Computed values

crystal  space group  system  method  remark  result
Ba2P2TeO9  P-1  N on O's site, site 2i at 0.47 0.7 0.81  r²SCAN with HSE06 band edges  -  PL band width W(300 K) for electron capture by the 0 state 0.78 eV
ErTlTe₂  R3̄m  -  r²SCAN+rVV10  -  u_rms of Tl along c at 298 K 0.145 Å; rms vibrational amplitude of thallium in a direction perpendicular to c at 298 K 0.153 Å; u_rms of Er along c at 298 K 0.111 Å; rms vibrational amplitude of erbium in a direction perpendicular to c at 298 K 0.094 Å; u_rms of Te along c at 298 K 0.105 Å; rms vibrational amplitude of tellurium in a direction perpendicular to c at 298 K 0.099 Å
ordered CaZr₀.₅Ti₀.₅N₂(311̄) surface  P2/m  Ca₂ZrTiN₄ termination above Ca₂ZrTiN₄  r2SCAN  -  outward displacement of the outermost N atoms relative to the slab centre -0.04 Å; outward displacement of the outermost Zr atoms relative to the slab centre -0.16 Å; outward displacement of the outermost Ca atoms relative to the slab centre 0.22 Å; outward displacement of the outermost Ti atoms relative to the slab centre -0.34 Å
RhSc₂Ge  P2₁/m  -  r2SCAN  -  absorption cross section per unit volume of a small sphere in water from 400 to 700 nm 15 μm²/μm³; absorption cross section per unit volume of a small sphere in water from 700 to 1350 nm 4.6 μm²/μm³
Li2MgI4  Cmmm  -  SCAN+rVV10  -  volume 29.9 Å^3/atom
Al₂CuAsSe₂  I4̄m2  -  r²SCAN + spin-orbit coupling  The undoped crystal's own electrons and holes change the coefficient by 10 μV/K or more up to 10¹⁸ per cm³ at 900 K, and the second set's often at heavier doping and lower temperature too. Those values hang on the gap, and on giving electrons and holes the same relaxation time. r2SCAN usually makes a gap too narrow. HSE06 gives these bands a gap of 1.77 eV  σ/τ at zero doping and T = 600 K 9.9e-05 ×10¹⁸ per Ω m s; σ/τ at zero doping and T = 900 K 0.0075 ×10¹⁸ per Ω m s
WMoSe2S2  P3m1  -  r²SCAN+rVV10  without LO-TO splitting  ω_max(Γ) 461 1/cm
CuYOS  P2₁  -  HSE06  -  calculated E_g (direct) 3.19 eV; calculated E_g (with SOC) 2.98 eV